DFT results

Crystal, Symmetry, Theory, Result
TiP4O12, Pbcn, r2SCAN meta-GGA, m*_DOS (electrons) 9.2 m₀; effective DOS N_c (T = 300 K) 7e+20 cm⁻³; ΔE to next CB 0.00 eV; valence band DOS mass 30 m₀; 300 K effective density of valence-band states N_V 4.2e+21 cm⁻³; energy separation ΔE to the next valence band 0.00 eV
RhKP4O12, C2/m, r2SCAN meta-GGA, m*_DOS (electrons) 12 m₀; effective DOS N_c (T = 300 K) 9.9e+20 cm⁻³; ΔE to next CB 0.00 eV; m_h 9.4 m₀; valence band DOS mass 15 m₀; 300 K effective density of valence-band states N_V 1.4e+21 cm⁻³
lithium thioantimonate, I-42m, r2SCAN meta-GGA, m*_DOS (electrons) 1.9 m₀; effective DOS N_c (T = 300 K) 6.4e+19 cm⁻³; ΔE to next CB 1.03 eV; m_h 1.8 m₀; valence band DOS mass 6.2 m₀; 300 K effective density of valence-band states N_V 3.9e+20 cm⁻³
lanthanum calcium oxyborate, Cm, r2SCAN meta-GGA, m*_DOS (electrons) 1.0 m₀; effective DOS N_c (T = 300 K) 2.7e+19 cm⁻³; ΔE to next CB 0.31 eV; m_h 2.4 m₀; valence band DOS mass 2.5 m₀; 300 K effective density of valence-band states N_V 9.9e+19 cm⁻³